First-principles data

Al5As3S3 (Pmm2), O on As's site, site 1c at 0.5 0 0.26 / r²SCAN with HSE06 band edges (remark: further charges may be stable) / zero-phonon line (ZPL) for hole capture at q = -1 1.40 eV / structural relaxation energy after a defect of charge -1 captures a hole 0.88 eV / mean phonon energy Eph for capture of a hole by the -1 charge state 30 meV / lower bound on the HR factor for hole capture at charge -1 29.8 / classical NMP hole-capture barrier (initial charge state -1) 0.07 eV